{"formula": "cubic NaMg6InO8", "sg": "Fm-3m", "xc": "r2SCANh", "formation energy [eV per atom]": -2.6}
{"formula": "tetragonal InBiV2O8", "sg": "I-4m2", "xc": "HSE06", "formation energy [eV per atom]": -2.0}
{"formula": "Cr2MnAs2", "sg": "Imm2", "xc": "r2SCAN+rVV10", "formation energy [eV per atom]": -0.3}
{"formula": "tetragonal Eu2RhAl4Ge2", "sg": "I4/mmm", "xc": "r²SCAN", "formation energy [eV per atom]": -0.8}
{"formula": "MgZrP2", "sg": "R-3m", "xc": "r²SCAN", "formation energy [eV per atom]": -1.1}
{"formula": "C14H34N12O12S4", "sg": "P-1", "xc": "r2SCAN+rVV10", "formation energy [eV per atom]": -0.5}
{"formula": "orthorhombic Y4PtTe3", "sg": "Cmmm", "xc": "OFR2", "remark": "doubtful: it includes the strain energy of another functional's geometry", "formation energy [eV per atom]": -1.4}
{"formula": "La2SnP", "sg": "Cmcm", "xc": "r2SCAN+rVV10", "formation energy [eV per atom]": -1.4}
{"formula": "InNb0.9Ta0.1O4", "sg": "P2/c", "case": "random solid solution", "xc": "r²SCAN", "formation energy [eV per atom]": -2.5}
{"formula": "tetragonal FePd15Sn4", "sg": "P4/mmm", "xc": "r²SCAN", "formation energy [eV per atom]": -0.4}
{"formula": "tetragonal HfZrTa2V4Ge4", "sg": "I4mm", "xc": "SCAN+rVV10", "formation energy [eV per atom]": -0.6}
{"formula": "KBaGeNbO6", "sg": "F-43m", "xc": "r²SCAN", "formation energy [eV per atom]": -2.6}